First-principles data

Within rMS-RPBEl, delta-WN (P-6m2) is found to have a D(E) averaged from about 0.4 eV below to about 0.4 eV above EF of 0.502 states/eV per atom.
DyCu4Al8 (I4/mmm) was studied in r2SCAN, where its interband contribution to ε2 at 0.5 eV equals 78, its interband contribution to ε2 at 0.75 eV equals 76, its interband contribution to ε2 at 1 eV equals 52, its interband contribution to ε2 at 1.25 eV equals 50, its interband contribution to ε2 at 1.5 eV equals 39 and its interband contribution to ε2 at 2 eV equals 33.
Cd4TeSe3 (R3m) was studied in r²SCAN+rVV10, where its K0 equals 50 GPa.
Within r2SCAN, a dilute Ir solute in NiPdGe (P4/nmm) (remark: it replaces Pd) is found to have a solution energy referenced to the solute chemical potential at saturation of -0.13 eV and a volume change of -1.8 Å³ per solute atom.